Simulation summary

In2NP (P-6m2); PBE+D3(BJ); conventional cell volume (Z = 1): 97.15 Å³; volume per atom: 24.29 Å³
Al6 Ga1 P7 (R3m); DFT-r2SCAN; conventional cell volume (hexagonal axes, 42 atoms): 861.7 Å³
As3 Ga2 In2 P1 (P3m1); rMS-RPBEl; volume of the conventional unit cell: 204.7 Å³; number of formula units Z: 1; volume per atom: 25.59 Å³
Ga1 Si1 V2 (P6_3/mmc); DFT-PBEsol; unit cell volume (Z = 2): 118.5 Å³